Br6 Cs1 In1 Np1 in #149; r2SCAN+rVV10 shifted to the HSE06 gap; calculated onset above band gap 0.01 eV; onset of direct absorption at 10 per μm 1.93 eV; efficiency of an ideal solar cell 0.5 μm thick by direct absorption 14.5 %
Ba2Pt2Sb in C2/c; r2SCAN+rVV10; interband ε2 (0.5 eV) 25; interband ε2 (0.75 eV) 8.8; interband ε2 (1 eV) 13; interband ε2 (1.25 eV) 20; interband ε2 (1.5 eV) 19; interband ε2 (2 eV) 16
LaGa2H2 in P-3m1; r2SCAN meta-GGA; energy of formation -0.57 eV/atom
2H-VS2; r2SCAN+D3(BJ); net moment 0.32 μB/atom
Cs2 I4 Na1 Tl1 in #10; HSE06 hybrid DFT; calculated band gap 4.02 eV
Co1 Ni6 Rh1 in #123; r2SCAN meta-GGA; interband ε2 (3 eV) 13; interband ε2 (5 eV) 4.4
Al1 Pd2 Pt5 in #139; r2SCAN meta-GGA; shear modulus 72.7 GPa; Young's modulus 198 GPa; Poisson ratio 0.36; density 16.9 g/cm³; hydrostatic bulk modulus 234 GPa; universal anisotropy index 0.46
Pt4 Rh1 in #166; r2SCAN meta-GGA; nearest neighbours (Rh–Pt) 2.72 Å; nearest neighbours (Pt–Pt) 2.77 Å
Pd2 Pt1 Ti2(001) surface in #63; r2SCAN meta-GGA; surface energy 1.67 J/m2
La5 Pd2 Sn1 in #140; r2SCAN meta-GGA; electrons per atom (filled shells, La 5d) 2.1; band centre from the Fermi level (filled shells, La 5d) -1.66 eV; electrons per atom (filled shells, La 4f) 0.1; band centre from the Fermi level (filled shells, La 4f) -1.55 eV; electrons per atom (filled shells, Pd 4d) 9.2; band centre from the Fermi level (filled shells, Pd 4d) -3.46 eV
Sn3 Ta1 Ti12 in #47; r2SCAN meta-GGA; shear modulus 54.4 GPa; Young's modulus 141 GPa; Poisson ratio 0.30; density 6.42 g/cm³; hydrostatic bulk modulus 116 GPa; universal anisotropy index 0.14
Al1 Cu3 in #59; r2SCAN meta-GGA; energy of formation -0.20 eV/atom; vs measured: Al1 Cu3 (phase not stated): formation enthalpy = -16.8 kcal/mol (298 K)
PtTe5 in P2/m; r2SCAN+rVV10; density 7.91 g/cm³; energy above competing phases 39 meV/atom; cohesive energy 3.28 eV/atom; states at Fermi level 0.27 per eV per atom
Ga2 O7 Si2 in #14, N incorporated on the O sublattice (NO), site 4e at 0.1 0.21 0.31; r2SCAN with HSE06 band edges (remark: further charges may be stable); transition level above valence band (0/-1) 2.90 eV; transition level below conduction band (0/-1) 2.93 eV
Al1 Mg2 Na1 S4 in #121; HSE06 hybrid DFT; calculated least direct gap 4.53 eV; calculated band gap with spin-orbit coupling 4.47 eV
B2 MgO; r2SCAN meta-GGA; energy above hull 810 meV/atom; cohesive energy 4.44 eV/atom; density 3.71 g/cm³; vs measured: MgO (Fm-3m): cohesive energy = 1013 kJ/mol (sum over several changes of state); MgO (periclase, Fm-3m): density = 3.584 g/cm³ (single crystal, 298 K)
CaAl2SiO6 in Cc, O vacancy, site 4a at 0.37 0.22 0.08; r2SCAN with HSE06 band edges (remark: further charges may be stable); zero phonon line (hole capture at charge +1) 3.85 eV; relaxation energy (hole capture at charge +1) 2.36 eV; mean phonon energy (hole capture at charge +1) 48 meV; lower bound on the Huang Rhys factor (hole capture at charge +1) 48.9; classical barrier to nonradiative capture (hole capture at charge +1) 0.24 eV; emission peak if radiative (hole capture at charge +1) 1.50 eV
As2 Na4 Zn1 in #166, -2.4% biaxial strain in the (0001) plane; WC; energy relative to the unstrained cell 5.327 meV/atom; mean in-plane stress, positive in tension -1.394 GPa
Al3 V1 Zr2 in #166, neutral vanadium on the Al site, 24-atom cell; HSEsol; density of states within about 0.4 eV of the Fermi level 0.634 states/eV per atom
Cr1 Rh1 in #123, Pd incorporated on the Rh sublattice (PdRh), 1 in 16; HSE03; density of states within about 0.4 eV of the Fermi level 0.610 states/eV per atom
TlInGe2Cl8 in P-1; r2SCAN+rVV10; mean Bader basin volume (Tl) 31.1 Å³; mean Bader basin volume (In) 14.2 Å³; mean Bader basin volume (Ge) 21.6 Å³; mean Bader basin volume (Cl) 29.6 Å³
GaN(10−10) with a Ni(111) overlayer; r2SCAN+rVV10 (remark: this method failed its lab check); work of separation 2.42 J/m²; work of adhesion (at most twice the metal's surface energy) 2.42 J/m²; contact angle 91 degrees
Ag1 In1 Mg2 Se4 in #8; r2SCAN+rVV10; mean Bader charge (Ag) 0.31 e; mean Bader charge (Mg) 1.65 e; mean Bader charge (In) 1.16 e; mean Bader charge (Se) -1.19 e
Ba1 Sn1 in #63; HSE06 with spin–orbit coupling; undoped Seebeck coefficient (300 K) -3 μV/K; undoped Seebeck coefficient (600 K) -6 μV/K; undoped Seebeck coefficient (900 K) -12 μV/K
Nb2WGe2 in P4/mbm; r2SCAN meta-GGA; elastic constant C33 275.0 GPa; elastic constant C44 133.2 GPa; Poisson's ratio (Hill average) 0.282; longitudinal speed of sound in a polycrystal 5.720 km/s; transverse speed of sound in a polycrystal 3.152 km/s; elastic Debye temperature 413.6 K
Co3 Pd1 Pt4 in #65; r2SCAN with spin–orbit coupling; spin magnetisation 0.87 T
Bi2 O3 in #43; r2SCAN meta-GGA; electron density of states mass 2.6 m_e; effective density of conduction states at 300 K 1.1e+20 per cm³; distance to the next conduction band 0.09 eV; hole mass 1.1 m_e; hole density of states mass 1.3 m_e; effective density of valence states at 300 K 3.6e+19 per cm³
Ca1 O10 V4 in #25; r2SCAN+U; elastic constant (C11) 201 GPa; elastic constant (C12) 96.2 GPa; elastic constant (C13) 31.6 GPa; elastic constant (C22) 172 GPa; elastic constant (C23) 26.9 GPa; elastic constant (C33) 43.8 GPa
Br12 V2 W1 in #12; r2SCAN+U+rVV10; bulk modulus 17 GPa
La3CuSnSe7 in P63, Zr on La's site; DD-RSH-CAM; transition level above valence band (+1/0) 1.80 eV; transition level below conduction band (+1/0) 0.64 eV; transition level above valence band (0/-1) 2.11 eV; transition level below conduction band (0/-1) 0.32 eV
Cu1 O6 V2 in #15, at 300 K; r2SCAN meta-GGA; cubic forces at classical thermal displacements percent of harmonic 16
LiAg5Au4 in Cmmm; r2SCAN meta-GGA; volume 17.0 Å³/atom